Computed values

r2SCAN shifted to the HSE06 gap run on troilite (iron(II) sulfide) (space group P-62c) finished: ordinary index no at 589 nm (E ⊥ c) = 4.23, refractive index n in the crystallographic c direction at λ = 589 nm = 4.08
r2SCAN shifted to the HSE06 gap run on Ta2Ba4O9 (space group C2/c) finished: index of refraction at 589 nm almost perpendicular to the ab-plane = 1.99, real part of the refractive index at 589 nm with the electric field 8° off the a axis = 2.02, refractive index along the b axis at 589 nm = 2.03
r2SCAN+rVV10 shifted to the HSE06 gap run on AgSbBr4 (space group C2/c) finished: refractive index along the b axis at 589 nm = 2.38, refractive index for 589 nm light polarised parallel to the a-axis = 2.45, index of refraction at 589 nm for light polarized perpendicular to the ab-plane = 2.90
r2SCAN shifted to the HSE06 gap run on SrAu(SeO3)2 (space group C2/c) finished: real part of the refractive index at 589 nm with the electric field 23° off the a axis = 1.80, n(589 nm) at 25° from c = 2.00, refractive index along the b axis at 589 nm = 2.53
r2SCAN+rVV10 shifted to the HSE06 gap run on TiCs2Se4 (space group C2/m) finished: refractive index along the b axis at 589 nm = 2.22, n(589 nm) at 19° from c = 2.33, real part of the refractive index at 589 nm with the electric field 12° off the a axis = 2.75
r2SCAN+rVV10 shifted to the HSE06 gap run on ZrSe2Br2 (space group C2/m) finished: n(589 nm) at 44° from c = 2.56, refractive index along the b axis at 589 nm = 2.72, real part of the refractive index at 589 nm with the electric field 22° off the a axis = 2.82
r2SCAN shifted to the HSE06 gap run on Na4LiNp3N8 (space group R-3m) finished: ordinary index no at 589 nm (E ⊥ c) = 3.54, refractive index n in the crystallographic c direction at λ = 589 nm = 2.47
r2SCAN shifted to the HSE06 gap run on C-type RhP3O9 finished: real part of the refractive index at 589 nm with the electric field 49° off the a axis = 1.76, refractive index along the b axis at 589 nm = 1.76, n(589 nm) at 12° from c = 1.82
r2SCAN shifted to the HSE06 gap + spin-orbit coupling run on Pb2SrBaBr8 (space group Pmmm) finished: refractive index for 589 nm light polarised parallel to the a-axis = 2.19, refractive index along the b axis at 589 nm = 2.18, refractive index n in the crystallographic c direction at λ = 589 nm = 2.19
r2SCAN+rVV10 shifted to the HSE06 gap run on BaH2I (space group Amm2) finished: refractive index for 589 nm light polarised parallel to the a-axis = 1.99, refractive index along the b axis at 589 nm = 2.00, refractive index n in the crystallographic c direction at λ = 589 nm = 1.93
r2SCAN+U shifted to the HSE06 gap run on NiCuF4 (space group P21/c) finished: n(589 nm) at 10° from c = 1.55, refractive index along the b axis at 589 nm = 1.57, real part of the refractive index at 589 nm with the electric field 10° off the a axis = 1.58
r2SCAN+rVV10 shifted to the HSE06 gap run on C10H15CuN3O4 (space group P-1) finished: refractive index n at 33° from [010] (λ = 589 nm) = 1.56, n(589 nm) at 17° from c = 1.72, real part of the refractive index at 589 nm with the electric field 35° off the a axis = 1.76
r2SCAN+rVV10 shifted to the HSE06 gap run on CsAs2Se3 (space group Pnma) finished: refractive index for 589 nm light polarised parallel to the a-axis = 3.49, refractive index along the b axis at 589 nm = 3.15, refractive index n in the crystallographic c direction at λ = 589 nm = 3.35
r2SCAN+rVV10 shifted to the HSE06 gap run on PaPdKSe3 (space group Cmcm) finished: refractive index for 589 nm light polarised parallel to the a-axis = 3.52, refractive index along the b axis at 589 nm = 2.86, refractive index n in the crystallographic c direction at λ = 589 nm = 5.26
r2SCAN+rVV10 shifted to the HSE06 gap run on Bi2ZnTiO6 (bismuth zinc titanate) (space group P4mm) finished: ordinary index no at 589 nm (E ⊥ c) = 2.41, refractive index n in the crystallographic c direction at λ = 589 nm = 2.30
r2SCAN+rVV10 shifted to the HSE06 gap run on C3H9N9O (space group P21) finished: n(589 nm) at 17° from c = 1.66, refractive index along the b axis at 589 nm = 1.69, real part of the refractive index at 589 nm with the electric field 28° off the a axis = 1.84
r2SCAN+rVV10 shifted to the HSE06 gap run on NbKOBr2Cl2 (space group C2) finished: refractive index along the b axis at 589 nm = 1.99, n(589 nm) at 38° from c = 2.10, real part of the refractive index at 589 nm with the electric field 23° off the a axis = 2.33
r2SCAN shifted to the HSE06 gap run on triclinic stannous pyrophosphate finished: real part of the refractive index at 589 nm with the electric field 46° off the a axis = 1.81, refractive index n at 40° from [010] (λ = 589 nm) = 1.84, real part of the refractive index at 589 nm with the electric field 44° off the a axis = 1.87
r2SCAN+rVV10 shifted to the HSE06 gap run on TiTl2I2Br4 (space group I4/mmm) finished: ordinary index no at 589 nm (E ⊥ c) = 2.91, refractive index n in the crystallographic c direction at λ = 589 nm = 2.77
r2SCAN+rVV10 shifted to the HSE06 gap run on Ca4SbBr5 (space group C2/m) finished: real part of the refractive index at 589 nm with the electric field 49° off the a axis = 2.12, n(589 nm) at 33° from c = 2.14, refractive index along the b axis at 589 nm = 2.53
r2SCAN shifted to the HSE06 gap run on ZrCu2Se2S (space group C2/m) finished: real part of the refractive index at 589 nm with the electric field 38° off the a axis = 3.66, refractive index along the b axis at 589 nm = 3.80, n(589 nm) at 33° from c = 4.02
r2SCAN+rVV10 shifted to the HSE06 gap run on Zn2MgTe3 (space group Cc) finished: refractive index along the b axis at 589 nm = 2.78, real part of the refractive index at 589 nm with the electric field 5° off the a axis = 2.79, index of refraction at 589 nm almost perpendicular to the ab-plane = 2.80
r2SCAN+rVV10 shifted to the HSE06 gap run on Hg3Ta2SO4F10 (space group Fdd2) finished: refractive index for 589 nm light polarised parallel to the a-axis = 2.04, refractive index along the b axis at 589 nm = 2.06, refractive index n in the crystallographic c direction at λ = 589 nm = 1.75
r2SCAN+rVV10 shifted to the HSE06 gap run on C20H15NO (space group P-1) finished: real part of the refractive index at 589 nm with the electric field 18° off the a axis = 1.70, refractive index n at 23° from [010] (λ = 589 nm) = 2.28, n(589 nm) at 35° from c = 2.45
r2SCAN+U shifted to the HSE06 gap run on VNbMnO6 (space group Pca21) finished: refractive index for 589 nm light polarised parallel to the a-axis = 2.66, refractive index along the b axis at 589 nm = 2.90, refractive index n in the crystallographic c direction at λ = 589 nm = 2.86
r2SCAN+rVV10 shifted to the HSE06 gap run on C6H12N4O6 (space group P21/c) finished: refractive index along the b axis at 589 nm = 1.54, n(589 nm) at 34° from c = 1.63, real part of the refractive index at 589 nm with the electric field 42° off the a axis = 1.73
r2SCAN+U shifted to the HSE06 gap run on Mn3OF5 (space group P1) finished: real part of the refractive index at 589 nm with the electric field 12° off the a axis = 1.81, n(589 nm) at 9° from c = 1.88, RI (λ = 589 nm, close to the ac-plane normal) = 3.02